| Crystal | Symmetry | Case | Functional | Remark | Result |
|---|---|---|---|---|---|
| iron diboride | Pmmn, no. 59 | - | DFT-r2SCAN | - | G-modulus 170 GPa; tensile modulus 424 GPa; Poisson's ratio 0.25; volumetric mass density 5.65 g cm⁻³; inverse volume compressibility 275 GPa; universal anisotropy index A^U 0.71 |
| RbKZrBr6 | P-31c | - | r²SCAN+rVV10 | - | normalized first moment of the occupied Br 4p projected density of states about the VBM -1.20 eV |
| ReTaCe2N6 | P21/c, no. 14 | - | DFT-r2SCAN | - | N(EF) including spin-orbit coupling 0.59 per eV per atom |
| scandium(III) selenide | Pnma, no. 62 | +1.5% (001) biaxial strain | DFT-r2SCAN | - | lowest Γ-point phonon frequency excluding acoustic modes (imaginary reported as negative) 56.82 cm^-1 |
| AuMnSb2 | Pm, no. 6 | - | DFT-HSE06 | - | calculated band gap 0.00 eV |
| TiTaFe4 | P-3m1 | - | DFT-r2SCAN | - | G-modulus 92.3 GPa; tensile modulus 233 GPa; Poisson's ratio 0.26; volumetric mass density 9.34 g cm⁻³; inverse volume compressibility 165 GPa; universal anisotropy index A^U 0.15 |
| KTlNiCl6 | P-31c | - | r²SCAN+U+rVV10 | - | valence band effective density of states Nv at 300 K 6.5e+20 per cm³; energy offset ΔE to the next same-spin valence band 0.00 eV; magnitude of the VBM offset between spin channels 0.22 eV |
| ZnZr5Sb3 | P63/mcm, no. 193 | - | DFT-r2SCAN | - | square root of the c-axis mean-square displacement (MSD) of Zr at 298 K 0.069 Å; 298 K rms displacement ⟨u_⊥c²⟩^(1/2) of zirconium atoms 0.069 Å; square root of the c-axis mean-square displacement (MSD) of Zn at 298 K 0.085 Å; 298 K rms displacement ⟨u_⊥c²⟩^(1/2) of zinc atoms 0.075 Å; square root of the c-axis mean-square displacement (MSD) of Sb at 298 K 0.074 Å; 298 K rms displacement ⟨u_⊥c²⟩^(1/2) of antimony atoms 0.067 Å |
| C10H20MoN2O2 | P-1, no. 2 | - | r²SCAN+rVV10 | - | ΔHf -0.29 eV per atom |
| beta-silver gallium oxide | - | - | DFT-r2SCAN | signs depend on the cell's orientation | linear electro-optic coefficient r33 16.3 pm/V; linear electro-optic coefficient r23 -3.69 pm/V; linear electro-optic coefficient r42 -1.76 pm/V; linear electro-optic coefficient r13 -0.83 pm/V; linear electro-optic coefficient r51 0.13 pm/V |
| Ta2Ba3S7 | I4/mmm, no. 139 | - | r²SCAN+rVV10 | metallic, and in good metals electrons carry most of the heat | K/G 1.99; longitudinal sound velocity vL 4.88 km/s; transverse elastic wave velocity vt 2.68 km/s; average sound velocity 2.98 km/s; Debye temperature TD 306 K; minimum lattice thermal conductivity 0.68 W/m-K |
| CsLi2N3H6 | Cmcm, no. 63 | mobile holes (h⁺) | r²SCAN + spin-orbit coupling | - | peak τ-scaled power factor σS²/τ at 300 K 7.7 ×10¹⁰ W/(m K² s); peak τ-scaled power factor σS²/τ at 600 K 15 ×10¹⁰ W/(m K² s); peak τ-scaled power factor σS²/τ at 900 K 20 ×10¹⁰ W/(m K² s) |